PBEsol gives BaAg2Al2 (I4/mmm) a volume of the conventional unit cell of 231.0 Å³, a number of formula units Z of 2 and a volume per atom of 23.10 Å³.
r2SCAN gives NiNaF3 (Pm-3m) (remark: doubtful) a volume of the conventional unit cell of 58.57 Å³, a number of atoms in the cell of 5 and a volume per atom of 11.71 Å³.
PET-OMAD-S (machine-learned potential) predicts that Cd5STeSe3 (P1) has a volume of the conventional unit cell of 285.0 Å³, a number of atoms in the cell of 10 and a volume per atom of 28.50 Å³.
PET-OMat-S (machine-learned potential) predicts that Si2As2O (Cmc2_1) has a volume of the conventional unit cell (20 atoms) of 418.0 Å³ and a volume per atom of 20.90 Å³.
r2SCAN predicts that AlSbO3 (R3m) has a volume of the conventional unit cell (hexagonal axes) of 170.1 Å³ and a number of formula units Z of 3.
r2SCAN predicts that LaLu5IrTe2 (Amm2) has a volume of the conventional unit cell of 471.3 Å³ and a number of atoms in the cell of 18.
SevenNet-0 (machine-learned potential) predicts that Tl6Cd2BiSb (Pm) (remark: doubtful: it relaxed to a cell whose proportions differ from the given one's by over 8%) has a volume of the conventional unit cell of 304.1 Å³ and a number of atoms in the cell of 10.
PBEsol predicts that BaGa2P2O7 (R32) (remark: doubtful: the cell's symmetry or starting geometry may have kept it from a lower structure) has a volume of the conventional unit cell (hexagonal axes, 36 atoms) of 604.5 Å³.
r2SCAN predicts that Cu2Ti2O5 (C2/c) has a volume of the conventional unit cell of 1659 Å³ and a number of formula units Z of 16.
PBEsol predicts that TaSiC2 (P3m1) has a volume of the conventional unit cell (Z = 2) of 97.16 Å³.
r2SCAN+rVV10 predicts that Cr6SbSe5 (P-62m) has a volume of the conventional unit cell of 232.3 Å³ and a number of atoms in the cell of 12.
PET-OMat-S (machine-learned potential) predicts that 2H-gold has a volume of the conventional unit cell (2 atoms) of 35.95 Å³ and a volume per atom of 17.98 Å³.
HSE06 gives BeGaSiN3 (P2_1) a volume of the conventional unit cell (Z = 2) of 110.8 Å³.
HSE06 gives YAgAu2 (I4/mmm) a volume of the conventional unit cell of 163.2 Å³, a number of formula units Z of 2 and a volume per atom of 20.40 Å³.
PET-OMat-S (machine-learned potential) gives inverse Heusler Mn2RuSi (F-43m) a volume of the conventional unit cell of 192.7 Å³ and a number of atoms in the cell of 16.
r2SCAN+rVV10 predicts that AuVSe3 (P2_1/m) has a volume of the conventional unit cell (80 atoms) of 1768 Å³ and a volume per atom of 22.10 Å³.